Simulation summary

When CmTc2O8 [Fm-3m] is calculated with r2SCAN, the net moment is 6.35 μB per formula unit, the magnetisation is 0.34 T and the spin polarisation at Fermi level is -59 %. When BiCm3O3 [C2/m] is calculated with r2SCAN, the net moment is 0.00 μB per formula unit.